Simulation summary

Pd3Al [I4/mcm]
functional: EAM (force field)
remark: doubtful
unit cell volume (16 atoms): 242.5 Å³
volume per atom: 15.16 Å³

MgZn3O4 [P3m1]
functional: DFT (PBEsol)
unit cell volume (16 atoms): 189.8 Å³

NbO2Cl [Pnma]
functional: r2SCAN+rVV10
unit cell volume (Z = 4): 254.2 Å³

CoRh2Se2O2 [Imma]
functional: DFT (PBEsol)
unit cell volume (Z = 4): 376.3 Å³

KTlI2 [R3m]
functional: r2SCAN meta-GGA
unit cell volume (hexagonal axes, 12 atoms): 535.9 Å³

V2CuAl [P4/mmm]
functional: r2SCAN meta-GGA
unit cell volume: 53.96 Å³
number of formula units Z: 1

Hf4SnSb7 [Pm]
functional: r2SCAN meta-GGA
unit cell volume (Z = 1): 285.1 Å³
volume per atom: 23.76 Å³

Mn5Al2 [R-3m]
functional: r2SCAN meta-GGA
remark: doubtful
unit cell volume (hexagonal axes, Z = 3): 283.9 Å³

Pd2CuSn [P4/mmm]
functional: r2SCAN meta-GGA
unit cell volume (4 atoms): 61.40 Å³

Pb5GeBr12 [C2/m]
functional: r2SCAN+rVV10
unit cell volume: 1226 Å³
number of atoms in the cell: 36

Li4FeO(PO4)2 [C2/m]
functional: r2SCAN+U
unit cell volume (64 atoms): 659.2 Å³

C16H16N2Se4 [P-1]
functional: rVV10
unit cell volume (Z = 1): 422.2 Å³